Task: estimate the GGA-PBEsol result for Br4 Cs2 Pb1 (space group #12).
Answer: unit cell volume 539.2 Å³ and number of atoms in the cell 14

Q: What does PET-MAD-S 1.6 (machine-learned potential) give for GeAs2S2Te2 (space group Imm2)?
A: The unit cell volume (Z = 2) is 353.6 Å³ and the volume per atom is 25.26 Å³.

Task: estimate the r²SCAN result for Nb6 Ta2 Ti1 (space group #12).
Answer: unit cell volume (18 atoms) 322.4 Å³

Q: What does r²SCAN give for Cs1 Cu2 F6 Rb1 (space group #97)?
A: The unit cell volume is 306.5 Å³ and the number of atoms in the cell is 20.

Q: What does MACE-MPA-0 (machine-learned potential) give for Ag8S (space group Immm)?
A: The unit cell volume is 360.9 Å³ and the number of formula units Z is 2.

Task: estimate the r²SCAN+U result for Bi2 Ni1 O6 (space group #150).
Answer: unit cell volume (Z = 3) 338.9 Å³ and volume per atom 12.55 Å³

Q: What does MACE-MPA-0 (machine-learned potential) give for B3 N1 P2 (space group #44)?
A: The unit cell volume is 120.9 Å³, the number of atoms in the cell is 12 and the volume per atom is 10.08 Å³.

Task: estimate the LDA result for monoclinic indium monoselenide.
Answer: unit cell volume (Z = 4) 199.7 Å³ and volume per atom 24.96 Å³

Task: estimate the r²SCAN result for MgH$_2$ (magnesium hydride) (space group #61).
Answer: unit cell volume (Z = 8) 214.8 Å³

Q: What does GGA-PBEsol give for Be1 Cd3 S4 (space group #215)?
A: The unit cell volume (Z = 1) is 173.2 Å³ and the volume per atom is 21.65 Å³.

Q: What does GGA-PBE give for rock salt zirconium mononitride?
A: The unit cell volume is 96.38 Å³, the number of atoms in the cell is 8 and the volume per atom is 12.05 Å³.

Q: What does r²SCAN+rVV10 give for KAlSiTeSe3 (space group P1)?
A: The unit cell volume (7 atoms) is 213.1 Å³ and the volume per atom is 30.44 Å³.

Task: estimate the vdW-DF-cx result for layered perovskite K$_2$MgF$_4$.
Answer: unit cell volume (Z = 2) 214.9 Å³ and volume per atom 15.35 Å³

Q: What does r²SCAN give for Na2 S3 Sn1 (space group #9)?
A: The unit cell volume is 603.4 Å³ and the number of atoms in the cell is 24.

Task: estimate the r²SCAN result for Ag1 Au1 Rh1 Sc1 (space group #47).
Answer: unit cell volume (4 atoms) 66.16 Å³ and volume per atom 16.54 Å³

Q: What does GGA-PBE give for RuO$_2$ (ruthenium oxide) (space group #136)?
A: The unit cell volume (6 atoms) is 63.93 Å³ and the volume per atom is 10.66 Å³.

Q: What does r²SCAN give for C3 Hf1 Si1 Ta3 (space group #160)?
A: The unit cell volume (hexagonal axes, Z = 3) is 309.3 Å³.

Task: estimate the SevenNet-0 (machine-learned potential) result for C1 Ga1 Ta2 (space group #166).
Answer: unit cell volume (hexagonal axes, 12 atoms) 174.7 Å³ and volume per atom 14.56 Å³

Q: What does r²SCAN give for PtZn2In (space group I-4m2)?
A: The unit cell volume (8 atoms) is 127.2 Å³ and the volume per atom is 15.90 Å³.

Task: estimate the r²SCAN result for Hf2 Nb1 Ru3 (space group #123).
Answer: unit cell volume 98.70 Å³ and number of atoms in the cell 6

Q: What does vdW-DF2 give for Cs1 O12 Se2 Ta3 (space group #164)?
A: The unit cell volume (18 atoms) is 300.1 Å³.

Q: What does PBEsol+U give for TiSiO4 (space group Cmmm)?
A: The unit cell volume is 110.8 Å³ and the number of formula units Z is 2.

Q: What does r²SCAN give for FeNi6As (space group P4/mmm)?
A: The unit cell volume is 88.64 Å³, the number of atoms in the cell is 8 and the volume per atom is 11.08 Å³.

Q: What does r²SCAN give for Ag2 Ba1 F8 Zn1 (space group #2)?
A: The unit cell volume is 182.9 Å³ and the number of atoms in the cell is 12.